DFT results

ZnMgSi (#216) by DFT-HSE06 (remark: doubtful) => mixing energy relative to Mg2Si and Zn2Si in the Fm-3m structure -10.37 meV/atom